{"compound": "SrBaGeAs2", "space_group": "P2_1, No. 4", "system": "+1.5% biaxial strain in the (001) plane", "method": "r2SCAN", "maximum distance from Ba to its first-shell neighbors [Å]": 3.847, "(001) out-of-plane strain [%]": -0.639}